When Mg₆SnO₈ (No. 225) (at a temperature of 300 K) is calculated with r2SCAN, the κ_lat is 11 W/(m·K), the κ_lat without phonon-isotope scattering is 12 W/(m·K), the lattice thermal conductivity at a grain size of 100 nm is 7.1 W/(m·K), the lattice thermal diffusivity is 3.8 mm²/s, the isochoric volumetric heat capacity is 3.01 MJ/(m³ K) and the heat-capacity-weighted phonon–phonon linewidth in per cent of frequency is 1.6.